Simulation summary

- K6NbAs4 (space group P6_3mc, no. 186): r2SCAN+rVV10 cell volume 752.4 Å³, number of formula units Z 2
- Ag2V2O7 (space group P-1): r2SCANh unit-cell volume 306.5 Å³, number of atoms in the cell 22
- La2Pd11Ga3Th4O10 (space group Cmce, no. 64): r²SCAN volume of the unit cell (Z = 4) 1890 Å³
- Zr2VIn2 (space group P4/mbm, no. 127): PBE unit cell volume (Z = 2) 219.6 Å³
- La3Tl2Ga (space group P-3m1, no. 164): PET-MAD-S 1.6 (machine-learned potential) conventional cell volume 178.8 Å³, number of formula units Z 1
- BaRh3Sn2 (space group P6/mmm, no. 191): PBEsol conventional cell volume (6 atoms) 123.1 Å³, volume per atom 20.52 Å³
- LuNbN2 (space group P63/mmc): PBEsol unit cell volume (Z = 2) 91.42 Å³
- SrCuO2 (space group Cmcm): HSE06 unit cell volume 229.2 Å³, number of formula units Z 4, volume per atom 14.32 Å³